Task: estimate the r2SCAN meta-GGA result for a (110) slab of Ga7RhO12 (P-1).
Answer: adsorption energy of whole H2 in r2SCAN -0.89 eV